- AlGaO3 (R3m), nanosheet, layer number N = 1: LDA (remark: doubtful: the reference from which the result counts may be unsound) cleavage energy 0.98 J/m2
- ordered Mg0.5Zn0.5Cl2 (C2/m), nanosheet, layer number N = 1: PET-OMAD-S+D3(BJ) (machine-learned potential) cleavage energy 0.29 J/m2